{"compound": "Cu3BaO4", "space_group": "Cmmm", "system": "biaxially strained by +3% in the (010) plane", "method": "DFT-PBEsol", "lowest optical phonon at the zone centre (negative if imaginary) [cm⁻¹]": 89.85}
{"compound": "Pd5NiB", "space_group": "Cm", "method": "DFT-r2SCAN", "formation energy [eV per atom]": -0.13}
{"compound": "SnIr6La12", "space_group": "Im-3", "method": "DFT-r2SCAN", "formation energy [eV per atom]": -0.68}
{"compound": "Al2BiSbO8", "space_group": "Immm", "method": "DFT-PBEsol", "hole mass (harmonic mean over directions) [m_e]": 1.281, "shear modulus (Hill average) [GPa]": 105.3, "Young's modulus (Hill average) [GPa]": 268.1, "highest zone-centre vibration of the computed cell [cm⁻¹]": 740.9, "energy of mixing from AlBiO4 and AlSbO4 in the Cmmm structure [meV/atom]": 6.103, "Poisson's ratio (Hill average)": 0.273}
{"compound": "interface of Hg0.375Zn0.375Cd0.25S0.125Se0.5625Te0.3125 with CdSe, (001) orientation, at the in-plane lattice constant of GaSb", "method": "HSE06 + SOC", "electron barrier from the first layer into the second [eV]": 0.158, "hole barrier from the first layer into the second [eV]": 0.490, "calculated first layer's gap [eV]": 0.741, "calculated second layer's gap [eV]": 1.388}
{"compound": "Rb3CrF7", "space_group": "P4/mbm", "method": "r2SCAN+U", "electrons per atom (filled shells, Rb 4p)": 6.0, "band centre from the valence band top (filled shells, Rb 4p) [eV]": -7.88, "electrons per atom (filled shells, Cr 3d)": 3.7, "band centre from the valence band top (filled shells, Cr 3d) [eV]": -3.42, "electrons per atom (filled shells, F 2p)": 5.6, "band centre from the valence band top (filled shells, F 2p) [eV]": -2.71}
{"compound": "dimanganese boride", "space_group": "I4/mcm", "method": "PET-OMat-S (machine-learned potential)", "remark": "without LO-TO splitting", "highest zone-center phonon [cm⁻¹]": 605}
{"compound": "Np3MnNa4N8", "space_group": "P-1", "method": "DFT-HSE06", "calculated band gap [eV]": 1.53}